crystal, symmetry, case, functional, ΔE_f [eV per atom]
Be2CdHgS4, I-4, -, MACE-MPA-0+D3(BJ) (machine-learned potential), -0.77
MoTi, Amm2, -, r²SCAN, -0.07
Zr5AgSn3, P63/mcm, -, r²SCAN, -0.55
Sc8SiTe3, Pm, -, r²SCAN, -0.89
Np2CaCl8, C2/m, -, r²SCAN+rVV10, -2.56
Sn3Si4Ge7, R3m, R3m order with 14% unlike pairs, AM05, 0.08
LaCH, C2/m, -, r²SCAN, -0.55
CuPtYLa, Amm2, -, r²SCAN, -0.75
Ni3O8, R-3, -, r²SCAN, -0.56
BePbKBr5, C2/c, -, r²SCAN+rVV10, -1.28
In6IrMg12, R-3, -, r²SCAN, -0.11
Cs2Sr2C3O9, I213, -, r²SCAN, -2.24
Ba2PtF6, Cmce, -, r²SCAN, -3.21
HgSn2PbTe4, Imma, ordered Imma structure with 46% unlike-atom pairs, PBEsol, -0.24
Hg3MgSTe3, R3m, -, LDA, -0.27
CdAg2Cs2Cl6, R-3m, -, r²SCAN+rVV10, -1.46